Simulation summary

Q: What does r2SCAN+rVV10 give for Bi2CuInO6 in P21/c?
A: The unit-cell volume is 251.6 Å³ and the number of formula units Z is 2.

Task: estimate the DFT (LDA) result for Pb2TiSnO6 in I4mm.
Answer: volume of the unit cell 251.1 Å³ and number of atoms in the cell 20

Q: What does DFT (LDA) give for Cu₃GaS₄ in I4̄2m, tetragonal?
A: The cell volume (16 atoms) is 274.6 Å³ and the volume per atom is 17.16 Å³.

Q: What does DFT (r2SCAN) give for Ra2HIO6 in Cm?
A: The unit cell volume is 316.8 Å³, the number of atoms in the cell is 20 and the volume per atom is 15.84 Å³.

Q: What does DFT-PBEsol give for CeMo₂CSi₂ in P4/mmm, tetragonal?
A: The unit-cell volume (Z = 1) is 92.68 Å³.

Task: estimate the r2SCAN+rVV10 result for IBrCl₂ in P1̄, triclinic.
Answer: unit cell volume (Z = 2) 249.1 Å³

Q: What does hybrid DFT (HSE06) give for BaAgAl₂ in R3̄m, rhombohedral?
A: The volume of the conventional unit cell (hexagonal axes, 12 atoms) is 327.7 Å³ and the volume per atom is 27.31 Å³.

Q: What does DFT-PBE give for LiBO₂ in P2₁/c, monoclinic?
A: The conventional cell volume (Z = 4) is 158.2 Å³ and the volume per atom is 9.890 Å³.

Task: estimate the r2SCAN+rVV10 result for NaGaH₄ in P31c, trigonal.
Answer: volume of the unit cell (Z = 2) 157.2 Å³

Q: What does PET-OMat-S (machine-learned potential) give for Ta₃SbO₁₀ in Amm2, orthorhombic?
A: The volume of the unit cell (Z = 2) is 490.5 Å³ and the volume per atom is 17.52 Å³.

Q: What does PET-OMat-S (machine-learned potential) give for Li₂CrO₃ in Cc, monoclinic?
A: The cell volume is 204.4 Å³ and the number of formula units Z is 4.

Task: estimate the r2SCAN+rVV10 result for YZrNbN3 in R3m.
Answer: volume of the conventional unit cell (hexagonal axes) 220.1 Å³, number of atoms in the cell 18 and volume per atom 12.23 Å³

Q: What does DFT (LDA) give for In₄AlP₂Sb₃ in R3m, rhombohedral?
A: The conventional cell volume (hexagonal axes) is 868.9 Å³ and the number of formula units Z is 3.

Q: What does DFT-PBE give for La₂Al₃Pb in Pmm2, orthorhombic?
A: The volume of the unit cell (Z = 1) is 161.1 Å³.

Q: What does HISS+SOC give for TiTeH2 in Cm?
A: The cell volume is 94.64 Å³ and the number of atoms in the cell is 8.

Q: What does PET-MAD-S 1.6 (machine-learned potential) give for MgZnSeS in I4₁md, tetragonal?
A: The unit cell volume is 293.5 Å³ and the number of formula units Z is 4.